Task: estimate the r2SCAN+rVV10 result for Ta₅NbTe₁₂ (tantalum niobium telluride) (space group C2/m, monoclinic).
Answer: spin polarization at the Fermi level -5 %